Simulation summary

Ag₃BiCl₆ (space group R-3) by r2SCAN+rVV10 -> volume of the conventional unit cell (hexagonal axes, 30 atoms) 762.0 Å³
SbNiS3 (space group C2/m) by r2SCAN+rVV10 -> unit cell volume 384.7 Å³, number of atoms in the cell 20, volume per atom 19.24 Å³